Computed values

According to r²SCAN, TaMoSi2 in R-3m has a conventional cell volume (hexagonal axes, Z = 3) of 194.5 Å³.